SrBi2InO6 (No. 146) was studied in r²SCAN, where its zz component of the Sr electric-field-gradient tensor in its principal axis system equals 5.97 ×10²¹ V/m², its EFG asymmetry parameter η at the Sr site equals 0.00, its Sr NQCC (absolute value) equals 44.0 MHz, its position of the highest-frequency peak in the strontium NQR spectrum equals 7.34 MHz, its zz component of the In electric-field-gradient tensor in its principal axis system equals 3.93 ×10²¹ V/m² and its EFG asymmetry parameter η at the In site equals 0.00.